crystal & symmetry & theory & result \\
\hline
CsO4RuTl & I-4, No. 82 & hybrid DFT (HSE06) & theoretical least direct gap 2.30 eV \\
C4H6N6O3 & C2/c, No. 15 & r²SCAN+rVV10 shifted to the HSE06 gap & refractive index at long wavelengths 1.81; electronic permittivity 3.29; refractive index at 589 nm 1.89; birefringence at long wavelengths 0.508; birefringence at 589 nm 0.621; Abbe number 12 \\
Cu2InSr2 & Immm, No. 71 & DFT (r2SCAN) & quadrupole coupling size (Cu) 28.0 MHz; highest NQR line (Cu) 14.2 MHz; field gradient Vzz (In) 5.65 ×10²¹ V/m²; field gradient's asymmetry (In) 0.06; quadrupole coupling size (In) 105 MHz; highest NQR line (In) 17.6 MHz \\
AgGa2PdSr & I-4m2, No. 119 & DFT (r2SCAN) & volume 20.9 Å³/atom \\